Computed values

Within r2SCAN, La2ScAg2 [P4/mbm] is found to have a rigidity modulus of 13.1 GPa, an elastic modulus of 36.4 GPa, a Poisson's ratio σ of 0.39, a calculated density of 6.43 g/cm^3, a bulk modulus under hydrostatic loading of 54.6 GPa and an A_U of 2.1.